DFT results

MgPtIn in No. 189 | r2SCAN | bare Drude plasma energy 5.40 eV | minimum unscreened ħω_p over polarizations 5.22 eV | lowest plasmon energy 11.92 eV | localised surface plasmon Q factor (−ε1/ε2) for 633 nm light 1.1 | solar absorptance of an opaque sample 26 % | luminous transmittance of a 10 nm thick film 27 %